Simulation summary

Ti2CoCu (Fm-3m) / r2SCAN / on-site magnetic moment m_Ti: -0.48 Bohr magnetons / on-site magnetic moment m_Co: 1.56 Bohr magnetons / on-site magnetic moment m_Cu: -0.08 Bohr magnetons
Ti2FeCu (P4/mmm) / r2SCAN / stiffness matrix element C11: 207 GPa / stiffness matrix element C12: 100 GPa / stiffness matrix element C13: 106 GPa / stiffness matrix element C33: 200 GPa / stiffness matrix element C44: 55.7 GPa / stiffness matrix element C66: 61.3 GPa
In2GaAlS6 (C2/c) / r2SCAN / calculated minimum direct band gap: 1.74 eV
Pd5Pt5Cu2 (C2/m) / r2SCAN / mean atomic volume: 14.5 Å^3/atom
Pt4Zn5Ga2 (P2/m) / r2SCAN / mean atomic volume: 16.1 Å^3/atom
WMoRuCo5 (C2), -0.8% uniaxial strain along [010] / PBEsol / mean atomic volume: 11.6 Å^3/atom
YPd2Si (Pnma) / r2SCAN / mean atomic volume: 17.5 Å^3/atom
fcc nickel(110)/half-Heusler LiAlGe(110) interface / r2SCAN+rVV10 (remark: this method failed a lab check: work of separation) / interfacial work of separation: 3.48 J/m2
Mg2PbZn2Te5 (R3m) / PBEsol / calculated energy gap: 0.95 eV
Ba3Nb2O7 (I4/mmm) / r2SCAN / αV/3 at 100 K: 4.7 10⁻⁶/K / αV/3 at 200 K: 7.4 10⁻⁶/K / αV/3 at 300 K: 8.7 10⁻⁶/K / αV/3 at 400 K: 9.4 10⁻⁶/K / αV/3 at 500 K: 9.7 10⁻⁶/K / αV/3 at 700 K: 10.1 10⁻⁶/K
Li2Ni12P7 (P-6) / r2SCAN / bare conduction-electron plasma energy Ep: 2.76 eV / smallest principal value of unscreened ħω_p: 2.31 eV / lowest plasmon frequency: 20.23 eV / −Re(ε)/Im(ε) at a wavelength of 633 nm: 0.12 / solar absorptance αs (opaque): 42 % / visible transmittance T_vis at a film thickness of 10 nm: 28 %
Ba3NiO4 (R-3c), cesium-for-barium substitution (CsBa), 1 in 12 / r2SCAN+rVV10 / total spin moment per cell: 9 Bohr magnetons / maximum atom-resolved spin moment: 1.518 Bohr magnetons
InGaSb2 (C222) / LDA / calculated energy gap: 0.00 eV [lab value: Ga0.5In0.5Sb (alloy, F-43m): band gap 0.34 eV]
Co3S8 (R-3) / r2SCAN / heat of formation: -0.36 eV/atom
Cr2NiB2 (Immm) / PBEsol / heat of formation: -0.44 eV/atom
C10H18CaCl2N2O4 (P21/c) / r2SCAN+rVV10 / monolayer thickness excluding van der Waals radii: 10.27 angstrom / layer-to-layer distance in the crystal: 10.09 angstrom / minimum interatomic separation between neighbouring layers: 2.48 angstrom
BaSn3O4 (P-62c) / PBEsol / lowest zone-centre optic mode frequency (negative when imaginary): 56.53 cm⁻¹ / average ε∞: 6.406 / mean long-wavelength refractive index: 2.531
LaSc5Zn4 (P4/mmm) / PET-OMAD-S (machine-learned potential) / mean atomic volume: 20.1 Å^3/atom
K4Hf5O12 (P-3m1), gap: G0W0, wavelength: 193, period: 100, width: 30, height: 150 / r2SCAN with the gap of G0W0@r2SCAN, with independent particles / 193 nm refractive index (RI) of the film: 2.33 / extinction coefficient k of the film at 193 nm: 0.05
Sr2RhPtZn (Imm2) / r2SCAN / average Bader volume of Sr: 19.3 Å3 / average Bader volume of Rh: 26.9 Å3 / average Bader volume of Pt: 29.7 Å3 / average Bader volume of Zn: 19.5 Å3
BiCrF6 (R-3) / HSE06 / size of the largest magnetic moment inside any chromium atomic sphere: 2.44 Bohr magnetons
Ca2Mg3Au2In (Cm) / r2SCAN / zz component of the In electric-field-gradient tensor in its principal axis system: -3.79 ×10²¹ V/m² / ηQ(In): 0.52 / size of the In NMR quadrupolar coupling CQ: 70.8 MHz / highest NQR transition frequency for In: 11.5 MHz
cubic LaPb3(100)/cubic calcium oxide (100) interface / r2SCAN+rVV10 (remark: this method failed a lab check: work of separation) / interfacial work of separation: 1.17 J/m2
Y2Mn2Cu15 (R-3m) / r2SCAN / per-atom electron population of the occupied Y(4d) states: 2.2 / occupied Y 4d band center relative to the Fermi level: -2.72 eV / per-atom electron population of the occupied Mn(3d) states: 5.6 / occupied Mn 3d band center relative to the Fermi level: -3.45 eV / per-atom electron population of the occupied Cu(3d) states: 9.8 / occupied Cu 3d band center relative to the Fermi level: -3.23 eV